Calculated properties

formula, space group, method, μ_Pu [μB]
Li2YPuF8, I-4, r2SCAN, 4.45